Simulation summary

| Formula | Symmetry | Case | Method | Remark | Result |
|---|---|---|---|---|---|
| CdBe2Se3 | No. 43 | V_{Cd} center, under the most favorable growth conditions for the defect | r²SCAN with HSE06 band edges | further charges may be stable | formation energy at the VBM for charge state +2 1.24 eV; formation energy at the VBM for charge state 0 1.84 eV; formation energy at the VBM for charge state -1 2.37 eV; formation energy at the VBM for charge state -2 3.59 eV |
| strontium gallate | No. 14 | O_{i} center, under the most favorable growth conditions for the defect | r²SCAN with HSE06 band edges | - | formation energy at the VBM for charge state +2 0.94 eV; formation energy at the VBM for charge state +1 0.89 eV; formation energy at the VBM for charge state 0 2.30 eV; formation energy at the VBM for charge state -1 5.29 eV; formation energy at the VBM for charge state -2 8.34 eV |
| Ga3AlN4 | No. 215 | O_{N} center, under the most favorable growth conditions for the defect | r²SCAN with HSE06 band edges | - | formation energy at the VBM for charge state +1 -1.56 eV; formation energy at the VBM for charge state 0 2.04 eV |
| wurtzite CdSe | P63mc | Y on Cd's site, in the growth that favours it most | r²SCAN+rVV10 with HSE06 band edges | further charges may be stable | formation energy at the VBM for charge state +1 -0.51 eV; formation energy at the VBM for charge state 0 1.05 eV |
| NaCdAs | No. 62 | V_{Cd} center, under the most favorable growth conditions for the defect | r²SCAN with HSE06 band edges | - | formation energy at the VBM for charge state +2 2.30 eV; formation energy at the VBM for charge state 0 1.50 eV; formation energy at the VBM for charge state -1 1.52 eV; formation energy at the VBM for charge state -2 1.60 eV |
| potassium metaphosphate | No. 14 | V_{O} center, 4e site at (0.27, 0.55, 0.03), most favorable growth conditions for the defect | r²SCAN with HSE06 band edges | further charges may be stable | formation energy at the VBM for charge state +2 -4.75 eV; formation energy at the VBM for charge state +1 -1.17 eV; formation energy at the VBM for charge state 0 0.89 eV |
| β-AgVO3 | Cm | Tm on Ag's site, site 2a at 0.3 0 0.91, in equilibrium with the phases into which the crystal would decompose | r²SCAN with HSE06 band edges | further charges may be stable | formation energy at the VBM for charge state +2 -1.58 eV; formation energy at the VBM for charge state +1 0.37 eV; formation energy at the VBM for charge state 0 2.48 eV |
| Mg3Al14O24 | No. 8 | Ni_{Mg} center, 2a position (0.17, 0, 0.42), optimal growth conditions for forming this defect | r²SCAN with HSE06 band edges | further charges may be stable | formation energy at the VBM for charge state +1 -1.33 eV; formation energy at the VBM for charge state -1 5.56 eV; formation energy at the VBM for charge state -2 12.22 eV |